Calculations on magnesium on the antimony site in SbPS4 (No. 2) (2i site, fractional coordinates 0.14, 0.98, 0.34, growth regime where this defect forms most readily) with r2SCAN+rVV10 with HSE06 band edges (remark: further charges may be stable) yield a formation energy with Fermi level in mid gap of 0.36 eV.